1. MgAu4Zn2Ga in R-3m: r2SCAN R(450 nm) 80 %, R(550 nm) 75 %, R(633 nm) 75 %, R(650 nm) 76 %
2. Au5Zn3 in P4/mmm: r2SCAN R(450 nm) 61 %, R(550 nm) 77 %, R(633 nm) 85 %, R(650 nm) 86 %